First-principles data

At the DFT (r2SCAN) level, RuY2 (space group #140) shows a Drude plasma energy ħΩ_p of 3.28 eV, a square root of the mean-square Fermi velocity of 4.06 ×10⁵ m/s, a ρ·λ of 20.3 ×10⁻¹⁶ Ω m², a plasma frequency along the direction where it is lowest of 3.10 eV, an ω_p,max of 3.62 eV and a resistivity × MFP along the best axis of 18.8 ×10⁻¹⁶ Ω m².
According to DFT (r2SCAN), PdRuPuU (space group #216) has a Drude plasma energy ħΩ_p of 1.19 eV, a square root of the mean-square Fermi velocity of 1.54 ×10⁵ m/s and a ρ·λ of 63.1 ×10⁻¹⁶ Ω m².